the SrHfO3 (001) [Pnma]/HgCdTe2 (100) [P-4m2] [zincblende (110)] interface was studied in r2SCAN+rVV10, where its ideal work of separation (W_sep) equals 0.63 J m⁻², its minimum atom–atom distance between film and substrate equals 2.21 Å and its interfacial dipole equals -0.41 eV. Ga2La2N2PdPt (P2_1/m) (2 + 2 superlattice) was studied in PET-OMat-S (machine-learned potential), where its volume per atom equals 17.9 A^3/atom.